Computed values

r²SCAN run on rock salt NaF finished: cell volume V (8 atoms) = 96.96 Å³, volume per atom = 12.12 Å³
r2SCAN+rVV10 run on YSc2Te4 in C2/m finished: unit cell volume = 425.9 Å³, number of formula units Z = 2, volume per atom = 30.42 Å³
PET-OMat-S (machine-learned potential) run on Au5AgSb in P4/mmm finished: unit cell volume (7 atoms) = 141.5 Å³
PET-OMat-S (machine-learned potential) run on CoCu2Sn4 in C2/m finished: volume of the unit cell (14 atoms) = 268.8 Å³
PET-OMat-S (machine-learned potential) run on MoInO4 in Cmmm finished: unit cell volume = 149.7 Å³, number of atoms in the cell = 12, volume per atom = 12.47 Å³
GGA-PBE run on κ-Al2O3 finished: unit-cell volume = 370.3 Å³, number of formula units Z = 8
r2SCAN0 run on tetragonal scheelite BiVO4 in I41/a finished: unit cell volume (Z = 4) = 299.0 Å³, volume per atom = 12.46 Å³
LDA run on CuC2N3 in Cmcm (remark: doubtful: it relaxed to a cell whose proportions differ from the given one's by over 8%) finished: unit cell volume (24 atoms) = 288.2 Å³
r2SCAN+D3(BJ) run on Sr4CaCd in P4/mmm finished: cell volume V (6 atoms) = 270.9 Å³
r2SCAN+rVV10 run on SrTh2I6 in C2/m finished: unit cell volume (18 atoms) = 713.0 Å³
r²SCAN run on Au3ZnSn3 in R-3 finished: volume of the unit cell (hexagonal axes, 42 atoms) = 962.5 Å³, volume per atom = 22.92 Å³
r²SCAN run on FeSeS in P2/m finished: volume of the unit cell (Z = 2) = 90.18 Å³
GGA-PBE run on CrMoCN in Cm finished: volume of the unit cell (Z = 2) = 78.47 Å³
PET-OMat-S (machine-learned potential) run on PdRhIn2 in P4/mmm finished: cell volume (Z = 1) = 70.04 Å³
LC-ωPBE run on Ge2Sn3 in R3m finished: cell volume (hexagonal axes) = 837.5 Å³, number of formula units Z = 6
GGA-PBE run on Mo2CoS4 in C2/m finished: unit cell volume (14 atoms) = 213.3 Å³